Crystal	Symmetry	Method	Remark	Largest spin moment on one atom [μB]
CrPSiO	No. 26	HSE06	not the ground state	4.112